Calculated properties

LiFePO4 (Pnma)
functional: DFT (PBE)
remark: of the electrons alone, at long wavelengths
optical refractive index: 1.95
birefringence: 0.122
measured: refractive index = 1.702 (triphylite, at 589 nm, greatest principal value), size of the birefringence = 0.008 (triphylite)

CuN3 (I41/a)
functional: HSEsol
remark: of the electrons alone, at long wavelengths
optical refractive index: 1.95
birefringence: 0.887

zinc-blende GaAs (F-43m)
functional: r2SCAN meta-GGA
remark: of the electrons alone, at long wavelengths
optical refractive index: 3.41
birefringence: 0.000
measured: refractive index = 3.6 (at 1-2 THz)

γ-cuprous iodide (F-43m), r2SCAN+rVV10 optimized structure
functional: r²SCAN+rVV10 with independent particles and HSE06's gap, at 589 nm
optical refractive index: 2.42
birefringence: 0.000
measured: refractive index = 2.346 (at 589 nm, 298 K)

alpha-BIBO, r2SCAN-optimized structure
functional: r²SCAN with independent particles and HSE06's gap, at 589 nm
optical refractive index: 1.83
birefringence: 0.123
measured: refractive index = 1.917 (single crystal, at 1064 nm, greatest principal value, 298 K)

Ba₉SrTi₁₀O₃₀ (P4)
functional: PBE+D3
remark: of the electrons alone, at long wavelengths
optical refractive index: 2.46
birefringence: 0.159

Li₂GeO₃ (lithium metagermanate) (Cmc2₁)
functional: r²SCAN+D3
remark: of the electrons alone, at long wavelengths
optical refractive index: 1.69
birefringence: 0.0352
measured: refractive index = 1.73 (orthorhombic, at 589 nm, single value)